| compound | symmetry | functional | number of interstitial electrons per formula unit |
|---|---|---|---|
| Zr8O3N | No. 12 | r²SCAN | 0.77 |
| VBe12 | No. 139 | r²SCAN | 13.26 |